Computed values

## triclinic Ga8B7N7Cl24 [P1]
r2SCAN results
E_form: -1.32 eV per atom

## monoclinic SrNiSn [P21/c]
r2SCAN results
E_form: -0.49 eV per atom

## Ni15Zn4Ge [P4/mmm]
r2SCAN results
E_form: -0.13 eV per atom

## monoclinic NaBiO2 [C2/c]
r2SCAN results
E_form: -1.48 eV per atom

## GeTa2O7 [Cm]
r2SCAN+rVV10 results
E_form: -2.67 eV per atom

## Li3PaO4 [I4/mmm]
r2SCAN results
E_form: -2.91 eV per atom

## Na3InI3Cl3 [P1]
r2SCAN+D3(BJ)-ATM results
E_form: -1.57 eV per atom

## orthorhombic Ir2GaB [Cmcm]
r2SCAN results
E_form: -0.33 eV per atom

## monoclinic Ta4Nb2C5 [C2/m]
r2SCAN results
E_form: -0.70 eV per atom

## La5TlSe4 [I4/m]
PBEsol results
E_form: -1.69 eV per atom

## orthorhombic Sn3Ge2 [Imma]
r2SCAN results
E_form: 0.07 eV per atom

## delta′-SrSiO3
r2SCAN results
E_form: -3.25 eV per atom
experiment: SrSiO3 (C2/c): formation enthalpy -1633.9 kJ/mol (298 K)